VIrSi [P-6m2]; DFT (r2SCAN); formation energy from the elements: -0.7 eV per atom
PuOCl [#166]; r2SCAN+rVV10; energy separation to the next valence band of the same spin: 0.00 eV
Mg30NiMnO32 [P4/mmm]; DFT (r2SCAN); mean local plus induced spin moment per Ni atom: 1.92 μ_B; mean local plus induced spin moment per Mn atom: 4.91 μ_B
FePdNi2 [P4/mmm]; WC; computed E_gap: 0.0 eV